r²SCAN predicts that NiAs-type titanium arsenide has a shear modulus of elasticity of 72.6 GPa, a Young's modulus of elasticity of 183 GPa, a ν of 0.26, a calculated density of 5.78 g cm⁻³, a K of 123 GPa and an elastic anisotropy (universal index) of 0.99.